Computed values

When Ca3SbAs (No. 148) is calculated with DFT-r2SCAN, the density is 3.08 g/cm³, the energy above competing phases is 64 meV/atom and the cohesive energy is 3.57 eV/atom.
We ran DFT-r2SCAN on KBe4As3 (No. 166) (NSP calculation) and found that its density is 3.59 g/cm³ and its cohesive energy is 3.39 eV/atom.
When LiOsWO6 (P42nm) is calculated with DFT-r2SCAN, the density is 8.10 g/cm³ and the cohesive energy is 5.70 eV/atom.
We ran DFT-r2SCAN on IrBeB (No. 31) and found that its density is 11.76 g/cm³, its energy above competing phases is 119 meV/atom, its cohesive energy is 6.05 eV/atom and its states at Fermi level is 0.06 per eV per atom.
When BiSbS3 (No. 160) is calculated with DFT-r2SCAN, the density is 5.38 g/cm³, the energy above competing phases is 59 meV/atom and the cohesive energy is 3.04 eV/atom.
We ran r2SCAN+rVV10 on TlSbO3 (No. 227) and found that its density is 8.41 g/cm³, its energy above competing phases is 49 meV/atom and its cohesive energy is 4.12 eV/atom.
When RbTlSeO3 (No. 164) is calculated with DFT-r2SCAN, the density is 5.44 g/cm³, the energy above competing phases is -1 meV/atom and the cohesive energy is 3.55 eV/atom.
When KAl(CO3)(OH)2 (Cmcm) is calculated with r2SCAN+rVV10, the density is 2.58 g/cm³, the energy above competing phases is -13 meV/atom and the cohesive energy is 5.16 eV/atom.